Calculated properties

r2SCAN + SOC gives n-type conduction in F5 Sb1 Sr1 [Pbcm, orthorhombic] a highest power factor over relaxation time (with a coefficient of at least 100 microvolt per K, 300 K) of 8.3 ×10¹⁰ W/(m K² s).

DFT-r2SCAN predicts that CaGa₂O₄ (monocalcium gallate) [Ama2, orthorhombic] has a mean Bader charge (Ca) of 1.65 e, a mean Bader charge (Ga) of 1.90 e and a mean Bader charge (O) of -1.36 e.

DFT-r2SCAN gives Cr1 Cu3 S4 [I4̄2m, tetragonal] a field gradient Vzz (Cr) of -0.13 ×10²¹ V/m², a field gradient's asymmetry (Cr) of 0.00, a quadrupole coupling size (Cr) of 0.460 MHz, a highest NQR line (Cr) of 0.230 MHz, a field gradient Vzz (S) of 0.68 ×10²¹ V/m² and a field gradient's asymmetry (S) of 0.25.

DFT-r2SCAN predicts that Al2 Fe7 [P3̄m1, trigonal] has an interband ε2 (3 eV) of 13 and an interband ε2 (5 eV) of 6.1.

r2SCAN with HSE06 band edges predicts that a native O interstitial (Oᵢ) in O4 Sc2 Zn1 [Fd3̄m, cubic] (remark: further charges may be stable) has an emission width at 300 K (hole capture at charge -2) of 0.66 eV.

DFT-r2SCAN predicts that the largely disordered Ru₃Ca/a-ZrO₂ interface, with 2 interfacial O atoms per nm² (remark: a learned potential made the glass; this method failed its lab check) has an effective work function of 3.859 eV.

PET-OMAD-S (machine-learned potential) gives Ta [Im-3m] (-1.5% biaxial strain in the (111) plane, other dimensions held) an energy relative to the unstrained cell of 9.485 meV/atom and a mean in-plane stress, positive in tension of -5.933 GPa.

r2SCAN+U predicts that Ba₂NiWO₆ (barium nickel tungstate) [Fm3̄m, cubic] has a rms displacement along one axis at 0 K (Ba) of 0.034 Å, a rms displacement along one axis at 0 K (Ni) of 0.040 Å, a rms displacement along one axis at 0 K (W) of 0.026 Å and a rms displacement along one axis at 0 K (O) of 0.056 Å.

DFT-r2SCAN predicts that ordered Sr₀.₂Ca₀.₈O [I4/m, tetragonal] has a bulk modulus of 111 GPa.

r2SCAN+U shifted to the HSE06 gap gives spinel magnesium cobaltite an onset of direct absorption at 10 per μm of 4.45 eV, a direct absorption at 589 nm of 0.00 per μm and an efficiency of an ideal solar cell 0.5 μm thick by direct absorption of 0.0 %.

DFT-r2SCAN predicts that Cu1 Ga1 [P6/mmm, hexagonal] has an absorption of a small sphere in water (400 to 700 nm) of 12 μm²/μm³ and an absorption of a small sphere in water (700 to 1350 nm) of 3.2 μm²/μm³.

r2SCAN+U predicts that Ba3 Mo1 O9 Ti2 [C2/m, monoclinic] has a formation energy of -3.15 eV per atom.